Calculations on a Cd3S2Te(100) slab (Imm2) (8.5 Å slab) with PBEsol+D3(BJ) yield a calculated direct band gap of 1.587 eV. With DFT-r2SCAN, we obtain for ReIr3 (P63/mmc) an unscreened Drude ħω_p of 5.83 eV, a solar absorptivity of the opaque material of 34 %, a visible light transmittance of a 10 nm film of 13 %, a spectral extent of optical hyperbolicity of 0.00 eV and a mean interband ε″ (800–2500 nm) of 56. Calculations on MnAlW2O8 (Pc) with r2SCAN+U yield an enthalpy of formation of -2.40 eV per atom. Calculations on Ge6SiO8 (F-43m) with DFT-HSE06 yield an enthalpy of formation of -1.49 eV per atom.